DFT results

1. FeAc4OS6 in Cm, monoclinic: r2SCAN volume 25.0 A^3/atom
2. Mg2CaAs2O8 in P-3, trigonal: r²SCAN+rVV10 volume 14.5 A^3/atom
3. Ni5Fe3 in R-3m, rhombohedral, ε_biax = -1.6% in the (0001) plane: r2SCAN volume 10.8 A^3/atom
4. Na2GeMoN4 in I-4, tetragonal: PET-OMat-S (machine-learned potential) volume 14.5 A^3/atom